Calculated properties

At the HSE06+D3 level, C18H12P4 in P-1, #2 shows a longest distance from C to its first shell of neighbours of 1.445 Å.